First-principles data

DFT-HSE06 run on tetragonal Cd4BeSe5 (I-4), selenium vacancy, 2c lattice site at (0, 0.5, 0.25) in reduced coordinates finished: (0/2+) level relative to the valence band maximum = 1.16 eV, (0/2+) level's depth below the conduction band minimum = 0.81 eV
r²SCAN with HSE06 band edges run on orthorhombic BaZn2Si2O7 (Cmcm), silicon antisite on the zinc site (remark: further charges may be stable) finished: (0/2+) level relative to the valence band maximum = 4.33 eV, (0/2+) level's depth below the conduction band minimum = 0.94 eV
r²SCAN+rVV10 with HSE06 band edges run on orthorhombic BaB2Se4 (Cccm), barium vacancy finished: (2−/−) level relative to the valence band maximum = 0.86 eV, (2−/−) level's depth below the conduction band minimum = 1.68 eV
r²SCAN with HSE06 band edges run on Y(CN2)F (P21/m), S on N's site, site 2e at 0.56 0.25 0.78 finished: (0/+) level relative to the valence band maximum = 2.79 eV, (0/+) level's depth below the conduction band minimum = 1.76 eV, (−/0) level relative to the valence band maximum = 3.01 eV, (−/0) level's depth below the conduction band minimum = 1.55 eV
DFT-HSE06 run on tetragonal CdBeTe2 (I-42d), nitrogen dopant on a tellurium site finished: (−/0) level relative to the valence band maximum = 0.06 eV, (−/0) level's depth below the conduction band minimum = 2.68 eV
DFT-HSE06 run on orthorhombic Bi2Se2S (Pnma), sulfur antisite on the bismuth site, 4c lattice site at (0.01, 0.25, 0.17) in reduced coordinates finished: (−/+) level relative to the valence band maximum = 0.64 eV, (−/+) level's depth below the conduction band minimum = 0.90 eV
DFT-HSE06 run on monoclinic ZnGeAsP (Cc), hydrogen at an interstitial site finished: (−/+) level relative to the valence band maximum = 1.04 eV, (−/+) level's depth below the conduction band minimum = 0.57 eV
r²SCAN+rVV10 with HSE06 band edges run on monoclinic Tl3Cu3Ta2S8 (C2), tantalum vacancy (remark: further charges may be stable) finished: (0/+) level relative to the valence band maximum = 0.61 eV, (0/+) level's depth below the conduction band minimum = 2.01 eV, (−/0) level relative to the valence band maximum = 1.10 eV, (−/0) level's depth below the conduction band minimum = 1.52 eV, (3−/−) level relative to the valence band maximum = 1.50 eV, (3−/−) level's depth below the conduction band minimum = 1.12 eV
r²SCAN+rVV10 with HSE06 band edges run on orthorhombic CsCuS4 (P2_12_12_1), cesium vacancy (remark: further charges may be stable) finished: (−/0) level relative to the valence band maximum = 0.26 eV, (−/0) level's depth below the conduction band minimum = 2.59 eV
r²SCAN with HSE06 band edges run on monoclinic titanium pyroarsenate (TiAs2O7) (C2/c), molybdenum dopant on an arsenic site (remark: further charges may be stable) finished: (3−/2−) level relative to the valence band maximum = 4.13 eV
DFT-HSE06 run on CaHfTi2O7 (P-1), N on O's site, site 2i at 0.07 0.22 0.79 (remark: further charges may be stable) finished: (+/3+) level relative to the valence band maximum = 1.96 eV, (+/3+) level's depth below the conduction band minimum = 2.67 eV, (−/+) level relative to the valence band maximum = 2.10 eV, (−/+) level's depth below the conduction band minimum = 2.53 eV
DFT-HSE06 run on orthorhombic LiCa7Ge3H3 (Pnma), germanium vacancy, 4c lattice site at (0.39, 0.25, 0.42) in reduced coordinates (remark: further charges may be stable) finished: (2+/3+) level relative to the valence band maximum = 0.04 eV, (2+/3+) level's depth below the conduction band minimum = 1.20 eV, (+/2+) level relative to the valence band maximum = 1.19 eV, (+/2+) level's depth below the conduction band minimum = 0.05 eV, (0/+) level relative to the valence band maximum = 1.23 eV, (0/+) level's depth below the conduction band minimum = 0.01 eV
DFT-HSE06 run on 15R-carborundum (R3m), nitrogen dopant on a carbon site, site 3a: 0 0 0.58 finished: (0/+) level relative to the valence band maximum = 2.81 eV, (0/+) level's depth below the conduction band minimum = 0.05 eV [expt.: SiC (15R, R3m): defect level below the conduction band = 0.099 eV (for N, donor, deeper sites, Hall effect), defect level below the conduction band = 49.3 meV, or 0.0493 eV (for N, donor, shallowest site, infrared absorption)]
r²SCAN with HSE06 band edges run on tetragonal zirconium oxide (ZrO2) (P4_2/nmc), beryllium dopant on a zirconium site (remark: further charges may be stable) finished: (2−/0) level relative to the valence band maximum = 1.54 eV, (2−/0) level's depth below the conduction band minimum = 4.17 eV
DFT-HSE06 run on anti-bixbyite trimagnesium dinitride, interstitial nitrogen finished: (0/+) level relative to the valence band maximum = 1.79 eV, (0/+) level's depth below the conduction band minimum = 0.97 eV, (−/0) level relative to the valence band maximum = 2.31 eV, (−/0) level's depth below the conduction band minimum = 0.45 eV
DFT-HSE06 run on monoclinic double perovskite Sr2CaMoO6, cobalt dopant on a molybdenum site finished: (0/+) level relative to the valence band maximum = 0.75 eV, (0/+) level's depth below the conduction band minimum = 3.03 eV, (−/0) level relative to the valence band maximum = 0.91 eV, (−/0) level's depth below the conduction band minimum = 2.87 eV, (2−/−) level relative to the valence band maximum = 1.70 eV, (2−/−) level's depth below the conduction band minimum = 2.09 eV
DFT-HSE06 run on rhombohedral lithium hexafluorotantalate (LiTaF6) (R-3), interstitial fluorine finished: (0/+) level relative to the valence band maximum = 1.30 eV, (0/+) level's depth below the conduction band minimum = 7.32 eV, (−/0) level relative to the valence band maximum = 3.10 eV, (−/0) level's depth below the conduction band minimum = 5.51 eV
r²SCAN with HSE06 band edges run on hexagonal LiMg2RuH7 (P6_3/mmc), hydrogen vacancy, 2c position, (x, y, z) = (1/3, 2/3, 0.25) (remark: further charges may be stable) finished: (0/+) level relative to the valence band maximum = 3.38 eV, (0/+) level's depth below the conduction band minimum = 1.17 eV, (−/0) level relative to the valence band maximum = 3.68 eV, (−/0) level's depth below the conduction band minimum = 0.86 eV
DFT-r2SCAN run on molybdenite (molybdenum(IV) sulfide) (P6_3/mmc), molybdenum vacancy (remark: v_Mo(-3) may not be converged) finished: (3−/2−) level relative to the valence band maximum = 1.02 eV
DD-RSH-CAM run on rock-salt lead monotelluride, fluorine dopant on a tellurium site finished: (0/+) level relative to the valence band maximum = 0.93 eV, (0/+) level's depth below the conduction band minimum = 0.00 eV
DD-RSH-CAM run on CuZn3InS5 (P1), Al on Zn's site, site 1a at 0.0 0.2 0.4 finished: (0/+) level relative to the valence band maximum = 2.86 eV, (0/+) level's depth below the conduction band minimum = 0.03 eV
DFT-HSE06 run on rhombohedral ordered Mg0.2Cd0.8S (R3m), interstitial sulfur finished: (0/+) level relative to the valence band maximum = 0.16 eV, (0/+) level's depth below the conduction band minimum = 2.23 eV
DFT-HSE06 run on wurtzite aluminium nitride (P6_3mc), zirconium dopant on an aluminum site complexed with a hafnium dopant on an aluminum site finished: (+/2+) level relative to the valence band maximum = 3.53 eV, (+/2+) level's depth below the conduction band minimum = 2.06 eV, (0/+) level relative to the valence band maximum = 4.19 eV, (0/+) level's depth below the conduction band minimum = 1.41 eV, (−/0) level relative to the valence band maximum = 4.93 eV, (−/0) level's depth below the conduction band minimum = 0.67 eV
r²SCAN+rVV10 with HSE06 band edges run on CdZnSe2 (R3m), N on Se's site, site 3a at 0 0 0.62 finished: (−/0) level relative to the valence band maximum = 0.09 eV, (−/0) level's depth below the conduction band minimum = 1.64 eV